Simulation summary

We ran r²SCAN+rVV10 on cubic NiBi3 [Im-3, no. 204] and found that its net magnetization is 0.00 μB per atom.
We ran DFT-HSE06 on hexagonal La3PdAlS7 [P6_3, no. 173] and found that its theoretical minimum vertical gap between the valence and conduction bands is 1.40 eV.
When rhombohedral Mn4Co8Ga3Si [R-3m, no. 166] is calculated with DFT-r2SCAN (remark: the magnetic order is undecided), the largest local moment is 2.97 μB, the volume magnetization μ0M is 1.15 T, the modulus of the electron spin polarization P(EF) is 48 % and the FM stabilisation energy against the most favourable competing order is 2 meV per magnetic atom.
When tetragonal MgTiMoO6 [P4_2nm, no. 102] is calculated with DFT-r2SCAN (remark: signs depend on the cell's orientation), the second-harmonic generation coefficient d33 is 11.4 pm/V and the second-harmonic generation coefficient d31 is -7.13 pm/V.